Simulation summary

perovskite TbMnO$_{3}$ by revPBE → cell volume (20 atoms) 238.0 Å³
CoIr5Si3 (I-4m2) by r2SCAN meta-GGA (remark: doubtful) → unit cell volume 258.6 Å³, number of formula units Z 2, volume per atom 14.37 Å³
ScTi3Ni3Pt9 (C2/m) by r2SCAN meta-GGA → cell volume (32 atoms) 461.8 Å³, volume per atom 14.43 Å³
PtNi3Al4 (R3) by DFT-LDA → unit cell volume (hexagonal axes) 297.3 Å³, number of formula units Z 3
ZnSe by DFT (PBEsol) → conventional cell volume (8 atoms) 178.5 Å³, volume per atom 22.31 Å³
ZnY$_{3}$N (Pm$\bar{3}$m, No. 221) by TM → volume of the conventional unit cell 107.0 Å³, number of formula units Z 1
AgInSnS$_{4}$ (I$\bar{4}$, No. 82) by r2SCAN+SOC → volume of the conventional unit cell 357.3 Å³, number of formula units Z 2
Sr2Ag4Sn3Ge (P-4m2) by r2SCAN meta-GGA → cell volume V 246.9 Å³, number of formula units Z 1
NbGe (P213) by r2SCAN meta-GGA → unit cell volume 135.4 Å³, number of atoms in the cell 8
Ga$_{6}$N$_{2}$P$_{3}$As (P3m1, No. 156) by r2SCAN meta-GGA → cell volume V 210.5 Å³, number of atoms in the cell 12, volume per atom 17.54 Å³
CuHg$_{2}$AlSe$_{4}$ (I$\bar{4}$, No. 82) by DFT-LDA → conventional cell volume (Z = 2) 384.7 Å³
MgZn$_{4}$SSe$_{4}$ (I$\bar{4}$m2, No. 119) by DFT (PBEsol) → volume of the conventional unit cell 447.9 Å³, number of formula units Z 2
YNbN2 (P-6m2) by DFT (PBEsol) → unit cell volume 192.7 Å³, number of atoms in the cell 16
WP (P6$_{3}$/mmc, No. 194) by r2SCAN meta-GGA → cell volume V 70.59 Å³, number of atoms in the cell 4
TiRhPdAu (Pmmm) by r2SCAN meta-GGA → unit-cell volume (4 atoms) 60.28 Å³
Ba$_{2}$PtH (P$\bar{3}$m1, No. 164) by r2SCAN+rVV10 → cell volume (Z = 1) 116.9 Å³